{"compound": "cubic MoZn₆(110) surface", "space_group": "Fm3̄m", "system": "MoZn₂-terminated, with 4 Zn beneath", "method": "r²SCAN", "work function [eV]": 3.36}
{"compound": "FeNi7", "space_group": "Fm-3m", "system": "(110) surface, ending in 4 Ni over FeNi3", "method": "r²SCAN", "work function [eV]": 4.30}
{"compound": "tetragonal Zr₂FeGa₈(101) surface", "space_group": "P4/mmm", "method": "r²SCAN", "work function [eV]": 4.24}
{"compound": "orthorhombic NbW₃Mo₂(332) surface", "space_group": "Imma", "method": "r²SCAN", "work function [eV]": 4.06}
{"compound": "monoclinic NbW₄S₁₀", "space_group": "Cm", "system": "nanosheet, 2 layers thick", "method": "HSE06+D3(BJ)", "work function [eV]": 6.01}
{"compound": "TiIr2", "space_group": "Cmmm", "system": "(100) surface, 7.7 Å film", "method": "DFT-LDA", "work function [eV]": 5.03}
{"compound": "tetragonal WMo₂Co₂(110) surface", "space_group": "I4mm", "system": "film thickness 4.4 Å", "method": "HSE12", "remark": "doubtful", "work function [eV]": 4.92}
{"compound": "tetragonal Zr₂TiNbN₄(110) surface", "space_group": "P4mm", "system": "film thickness 6.7 Å", "method": "r2SCAN+SOC", "work function [eV]": 2.36}